1. V2HfO6 (Cm): r²SCAN+U and HSE06 highest thickness-shear piezoelectric coupling K² 8.5 %, maximum clamped-film piezoelectric constant e31,f 1.52 C m⁻², highest figure of merit for piezoelectric energy harvesting 7.4 GPa